formula & space group & system & theory & remark & result \\
\hline
Sn2ZnMgAs4 & I-4 & -1% (100) biaxial strain & HSE06 & - & calculated minimum vertical band gap 0.961 eV; strain energy 1.400 meV/atom; average in-plane stress (tensile positive) -0.836 GPa \\
GaP (110) covered by Rb2PtCl6 (110) & - & - & r2SCAN+rVV10 with HSE06 band edges & - & valence band step from GaP to Rb2PtCl6 -1.15 eV; conduction band step from GaP to Rb2PtCl6 -0.35 eV \\
cubic GaN (110) covered by InGaO3 (10-12) & - & - & r2SCAN+rVV10 with HSE06 band edges & - & valence band step from GaN to InGaO3 -1.39 eV; conduction band step from GaN to InGaO3 -1.10 eV \\
tetragonal YSi2 (001) on monoclinic HfO2 (111) & - & - & r2SCAN+rVV10 with HSE06 band edges & this method failed a lab check: a barrier's change between two metals on one substrate & electron injection barrier 1.49 eV; hole injection barrier 4.17 eV \\
LaY5W4Sb2O24 & P2 & (001) surface & r2SCAN & perhaps lowered by a distortion & specific surface energy 0.88 J m-2 \\
GaAuTe & P2_1/c & neutral Ga monovacancy (V_Ga) & r2SCAN & - & vacancy-induced change in total magnetic moment 0.91 μB \\
MoK2S4 & Pnma & - & r2SCAN+rVV10 & - & mean K Bader volume 21.2 Å^3; mean Mo Bader volume 14.5 Å^3; mean S Bader volume 33.5 Å^3 \\
SrIrO4 & Cmc21 & - & HSE06 & - & calculated minimum direct energy gap 1.65 eV \\
AlGa7P8 & R3m & - & HSE06 & - & calculated minimum vertical band gap 2.572 eV \\
Tb2OS2 & P2_1/c & - & r2SCAN & - & rms displacement of S along the a axis at 298 K 0.085 Å; rms displacement of S along the b axis at 298 K 0.083 Å; root-mean-square displacement of sulfur along the c axis at 298 K 0.085 Å \\
KCaZnBr5 & C2/c & - & r2SCAN+rVV10 shifted to the HSE06 gap & - & direct optical absorption onset E_onset at 1 μm⁻¹ 5.15 eV; calculated absorption threshold measured from the band-gap energy 0.07 eV; direct optical absorption onset E_onset at 10 μm⁻¹ 5.79 eV; absorption coefficient at 589 nm from direct transitions 0.00 per μm; η_max of an ideal 0.5 μm thick solar cell (direct transitions only) 0.0 % \\
Cr2NbP & Cmcm & - & r2SCAN & - & fractional change in magnetic moment per fractional change in volume 2.24; bulk modulus (K) 149 GPa \\
garnet-type Sc2Ca3Ge3O12 & - & - & r2SCAN shifted to the HSE06 gap & - & direct optical absorption onset E_onset at 10 μm⁻¹ 6.95 eV; absorption coefficient at 589 nm from direct transitions 0.00 per μm; η_max of an ideal 0.5 μm thick solar cell (direct transitions only) 0.0 % \\
SnCuSm & P6_3/mmc & - & r2SCAN & - & mean atomic volume 22.9 Å³ per atom \\
Rb4SrNp3O12 & Im-3m & - & HSE06 & - & calculated band-gap energy 3.54 eV \\
TiMn2 & I4/mmm & - & PBEsol & without LO-TO splitting & highest phonon wavenumber at q = 0 (without LO–TO splitting) 327 cm-1 \\